With rev-vdW-DF2, we obtain for LuOBr (P4/nmm) a unit cell volume (Z = 2) of 118.4 Å³.
Calculations on LaAgSi (P-6m2, #187) with r²SCAN yield a unit cell volume of 71.40 Å³, a number of formula units Z of 1 and a volume per atom of 23.80 Å³.
Calculations on Fe₄S₂TeSe (P-6m2, #187) with GGA-PBEsol yield a unit cell volume of 108.0 Å³ and a number of atoms in the cell of 8.
Calculations on Cu₂Ga₂SeTe₃ (C2, #5) with HSE yield a unit cell volume of 419.3 Å³ and a number of formula units Z of 2.
Calculations on delafossite CuInO₂ (R-3m, #166) with r²SCAN yield a unit cell volume (hexagonal axes, Z = 3) of 165.1 Å³.
Calculations on Pd2Bi (Cmc21) with r2SCAN+rVV10 yield a unit cell volume of 450.2 Å³ and a number of atoms in the cell of 24.
With MS2, we obtain for rock-salt AgBr (Fm-3m) a unit cell volume of 191.4 Å³ and a number of atoms in the cell of 8.
With TM, we obtain for CaSc2HfO6 (R-3) a unit cell volume (hexagonal axes) of 420.1 Å³, a number of atoms in the cell of 30 and a volume per atom of 14.00 Å³.
Calculations on SrCa₃Ni₄ (P3m1, #156) with HISS yield a unit cell volume of 212.9 Å³, a number of formula units Z of 1 and a volume per atom of 26.61 Å³.
With SevenNet-l3i5 (machine-learned potential), we obtain for Cu₂InAlSe₄ (P-3m1, #164) a unit cell volume of 198.2 Å³, a number of atoms in the cell of 8 and a volume per atom of 24.78 Å³.
With GGA-PBEsol, we obtain for Rb₂CdF₂Cl₂ (I4/mmm, #139) a unit cell volume of 327.9 Å³ and a number of atoms in the cell of 14.
Calculations on Au₃Cu₃P₂S₈ (P1, #1) with PET-OMat-S (machine-learned potential) yield a unit cell volume (16 atoms) of 325.3 Å³.
Calculations on Te (Pm-3m, #221) with DFT-LDA yield a unit cell volume (1 atom) of 31.41 Å³.
With r²SCAN, we obtain for m-GaTe a unit cell volume of 771.6 Å³ and a number of atoms in the cell of 24.
Calculations on CdGa₃ (Cmmm, #65) with r²SCAN yield a unit cell volume of 152.6 Å³ and a number of atoms in the cell of 8.
Calculations on Ti₄C₃O (R-3m, #166) with r2SCAN+D3(BJ)-ATM yield a unit cell volume (hexagonal axes) of 240.8 Å³ and a number of formula units Z of 3.
With MACE-MPA-0 (machine-learned potential), we obtain for PbLaAuSeTe2 (Cmcm) a unit cell volume of 726.7 Å³, a number of formula units Z of 4 and a volume per atom of 30.28 Å³.
Calculations on Na₂BeSiO₄ (C222₁, #20) with r²SCAN yield a unit cell volume (Z = 4) of 341.8 Å³.
With GGA-PBEsol, we obtain for MgHg₂Zn₂Se₅ (I-4m2, #119) a unit cell volume (20 atoms) of 511.0 Å³.
Calculations on TeO3 (Pnma) with r²SCAN yield a unit cell volume (Z = 4) of 187.5 Å³.
Calculations on KLi₃Th₂Se₆ (C2/m, #12) with r2SCAN+rVV10 yield a unit cell volume of 629.8 Å³ and a number of formula units Z of 2.
Calculations on cubic perovskite BaCrO₃ with SCAN (remark: not the ground state) yield a unit cell volume (Z = 1) of 60.08 Å³.
Calculations on Co₂NiIn₃ (C2/m, #12) with PET-OMat-S (machine-learned potential) yield a unit cell volume (12 atoms) of 192.3 Å³.
With r²SCAN, we obtain for RbAsF₆ (R-3, #148) a unit cell volume (hexagonal axes, Z = 3) of 360.5 Å³ and a volume per atom of 15.02 Å³.
Calculations on KLaSTe (R3m, #160) with MACE-MPA-0 (machine-learned potential) yield a unit cell volume (hexagonal axes, 12 atoms) of 412.9 Å³ and a volume per atom of 34.41 Å³.
With r²SCAN, we obtain for YReCo₄ (F-43m, #216) a unit cell volume (24 atoms) of 330.2 Å³.
Calculations on LaCu₂B₂C (I4/mmm, #139) with MS-PBEl yield a unit cell volume of 150.1 Å³, a number of formula units Z of 2 and a volume per atom of 12.51 Å³.
With r²SCAN, we obtain for Ba₄Sb₂O (Pcca, #54) a unit cell volume (28 atoms) of 1087 Å³.
With GGA-PBE, we obtain for MnCoIn₂ (P4/mmm, #123) a unit cell volume of 66.33 Å³ and a number of formula units Z of 1.
Calculations on BaAu (Pnma, #62) with r²SCAN yield a unit cell volume (Z = 4) of 267.8 Å³.
With SevenNet-0 (machine-learned potential), we obtain for Ni2NBr (P-6m2) a unit cell volume of 50.28 Å³ and a number of atoms in the cell of 4.
Calculations on MgCoB (P4/nmm) with DFT-LDA yield a unit cell volume (Z = 2) of 67.95 Å³ and a volume per atom of 11.33 Å³.